compound	space group	system	method	result	experiment
zircon-type ScVO4	I41/amd	-	G0W0+BSE	lowest direct exciton binding energy 0.782 eV; index of refraction n at a wavelength of 589 nm accounting for electron-hole attraction 2.195	-
rhombohedral Sr3Sn2GeF18	R32	-	G0W0+BSE	lowest direct exciton binding energy 2.656 eV; optical gap (lowest bright exciton) 7.938 eV; absorption edge at α = 10 μm⁻¹ 8.034 eV; reflectivity at 589 nm 2.775 %; index of refraction at 589 nm 1.400; index of refraction at 193 nm 1.494	-
trigonal LiNbO3	-	biaxially strained by +0.5% in the (11-20) plane	G0W0+BSE	lowest direct exciton binding energy 0.700 eV; optical gap (lowest bright exciton) 5.185 eV; index of refraction n at a wavelength of 589 nm accounting for electron-hole attraction 2.266	unstrained LiNbO3 (R3c): refractive index 2.2 (average index)
monoclinic Pt2SSe3	P21/m	two-dimensional crystal, 1-layer slab	HSE06+BSE	lowest direct exciton binding energy 0.520 eV; optical gap (lowest bright exciton) 1.732 eV	-
monoclinic Ag3SiF7	Cm	biaxially strained by +3% in the (100) plane	HSE06+BSE	lowest direct exciton binding energy 1.660 eV; optical gap (lowest bright exciton) 2.175 eV	-
tetragonal SnCaF4	P4/mmm	-	HSE06+BSE	lowest direct exciton binding energy 1.046 eV; optical gap (lowest bright exciton) 4.006 eV; index of refraction n at a wavelength of 589 nm accounting for electron-hole attraction 1.970	-
n-butane (C4H10)	-	1 GPa	HSE06+BSE	lowest direct exciton binding energy 1.783 eV; optical gap (lowest bright exciton) 7.588 eV; index of refraction n at a wavelength of 589 nm accounting for electron-hole attraction 1.650	-
tetragonal AlBF4	I-42m	-	HSE06+BSE	lowest direct exciton binding energy 1.084 eV; optical gap (lowest bright exciton) 3.954 eV; index of refraction n at a wavelength of 589 nm accounting for electron-hole attraction 1.846	-